Mg2 Pt1 Sn1 [#194] / PBEsol / conventional cell volume (Z = 2) 154.7 Å³
Hf2 Nb1 Si2 [#127] / r2SCAN / conventional cell volume 172.3 Å³ / number of formula units Z 2
C20H13Br2P [P-1] / PET-OMat-S+D3(BJ) (machine-learned potential) / conventional cell volume 827.8 Å³ / number of formula units Z 2
CaZnIn [C2/m] / PET-MAD-S 1.6 (machine-learned potential) / conventional cell volume 283.9 Å³ / number of atoms in the cell 12
Ba3 O3 S4 V2 [#173] / r²SCAN+rVV10 / conventional cell volume (Z = 2) 526.3 Å³
Ga1 Sc2 Sn3 [#141] / PET-MAD-S 1.6 (machine-learned potential) / conventional cell volume 531.6 Å³ / number of formula units Z 4 / volume per atom 22.15 Å³
Pb2TiSnO6 [Pmm2] / MACE-MPA-0 (machine-learned potential) / conventional cell volume 137.3 Å³ / number of atoms in the cell 10 / volume per atom 13.73 Å³
Cl1 H4 N1 [#160] / rev-vdW-DF2 / conventional cell volume (hexagonal axes, Z = 3) 209.3 Å³